First-principles data

## Ba2Sc2O5 (space group Pbam), p-type conduction
r2SCAN + SOC results
remark: The holes are so heavy that they may hop rather than move in bands, which the calculation assumes
thermopower at 900 K for a doping level of 1e+18 cm⁻³: 812 μV/K
thermopower at 900 K for a doping level of 1e+19 cm⁻³: 614 μV/K
thermopower at 900 K for a doping level of 1e+20 cm⁻³: 416 μV/K
thermopower at 900 K for a doping level of 1e+21 cm⁻³: 215 μV/K